r2SCAN gives La$_4$CoNi$_{16}$Ru$_3$ (P-6) a unit cell volume of 353.5 Å³ and a number of atoms in the cell of 24.

PBEsol gives HfZrSi$_2$Se$_2$ (P4mm) a volume of the unit cell of 107.1 Å³ and a number of formula units Z of 1.

PET-MAD-S 1.6 (machine-learned potential) predicts that Si$_4$GeSn$_3$ (Pmm2) has a unit-cell volume (8 atoms) of 204.3 Å³.

PET-MAD-S 1.6 (machine-learned potential) predicts that MgV$_2$O$_6$ (C2/m) has a volume of the unit cell (18 atoms) of 238.5 Å³.

HSE06 predicts that Zn$_3$Se$_2$Te (I-4m2) has a conventional cell volume (Z = 2) of 300.5 Å³ and a volume per atom of 25.04 Å³.

r2SCAN gives TiAs (P63/mmc) a cell volume of 138.2 Å³ and a number of atoms in the cell of 8.

r2SCAN predicts that RbNa2CuCl4 (Cmcm) has a conventional cell volume of 775.7 Å³ and a number of formula units Z of 4.

r2SCAN+rVV10 gives Cs2SbBr6Cl (Fm-3m) a volume of the conventional unit cell of 1439 Å³, a number of atoms in the cell of 40 and a volume per atom of 35.97 Å³.

PBEsol predicts that PdAuSn$_6$Bi$_2$ (C2) has a cell volume V (20 atoms) of 505.0 Å³.

PBE gives Sc$_2$GaAlO$_6$ (R3) a unit-cell volume (hexagonal axes) of 317.4 Å³, a number of formula units Z of 3 and a volume per atom of 10.58 Å³.

PBE predicts that MgCdSn2Se4 (Cmmm) has a cell volume of 402.8 Å³, a number of formula units Z of 2 and a volume per atom of 25.17 Å³.

PBE gives YCuOS (Pmm2) a unit cell volume of 69.56 Å³ and a number of atoms in the cell of 4.

r2SCAN predicts that SrPd2Ge (Pmmn) has a volume of the unit cell of 174.9 Å³, a number of formula units Z of 2 and a volume per atom of 21.86 Å³.

EAM (force field) gives TaWAl$_6$ (P-6m2) a cell volume (Z = 1) of 135.0 Å³.

r2SCAN+rVV10 gives AgHf$_2$Te$_4$ (P2/m) a volume of the unit cell of 195.9 Å³ and a number of formula units Z of 1.

MACE-MPA-0 (machine-learned potential) gives Mn$_3$Pd$_5$ (P2/m) a unit-cell volume of 122.9 Å³ and a number of atoms in the cell of 8.